Q: What does r2SCAN+DMFT at 600 K with no U on the anions and a fixed double counting give for HfTa2Fe3Sb3 (Imm2) (double counting: fixed, bands: r2scan, kelvin: 600, wavelength: 5000)?
A: The calculated paramagnetic-state gap in the dynamical mean-field theory calculation of optical properties is 0.0 eV, the DMFT-calculated reflectivity R at λ = 5000 nm is 85 %, the DMFT absorption coefficient at 5000 nm is 19.9 per μm, the DMFT optical conductivity integrated up to 0.5 eV, normalized to the band-structure value is 82 %, the solar absorptance α_s of a planar surface (DMFT) is 54 % and the daylight transmittance of a 10 nm film of the metal from dynamical mean-field theory is 14 %.